Simulation summary

With r2SCAN+rVV10 with dielectric-dependent hybrid r2SCAN band edges, we obtain for I-42d CuAlTe2(110) on I-42d CuInSe2(110) (remark: this method missed its lab check) a CBO (CuAlTe2 − CuInSe2) of 1.73 eV.